Computed values

r2SCAN gives the random-alloy phase of (Ir$_x$Rh$_{1-x}$)$_2$P (x = 0.238) (space group Fm$\bar{3}$m, cubic) an atomic volume of 14 Å³/atom.
r2SCAN+U+rVV10 predicts that Cl$_6$CrTlV (space group P$\bar{3}$1c, trigonal) has an E above hull of 35 meV/atom, a density ρ of 3.61 g/cm3 and a ΔE$_f$ with SOC of -1.398 eV atom⁻¹.